Calculated properties

Ti2AuIn (P4/mmm) was studied in r²SCAN, where its spin wave (SW) bandwidth WSW equals 473 meV.
Within r²SCAN, Ti2PdIn (P4/mmm) is found to have a spin wave (SW) bandwidth WSW of 449 meV.
ZrTi2In (P4/mmm) was studied in r²SCAN, where its spin wave (SW) bandwidth WSW equals 218 meV and its speed of the fastest magnons equals 54 km/s.
C15 EuRh2 was studied in r²SCAN+U, where its spin wave (SW) bandwidth WSW equals 27 meV.
Within r²SCAN, Rb2Cr3As3 (Amm2) is found to have a spin wave (SW) bandwidth WSW of 428 meV.
Within r²SCAN, ZnNiCr4S8 (F-43m) is found to have a spin wave (SW) bandwidth WSW of 138 meV.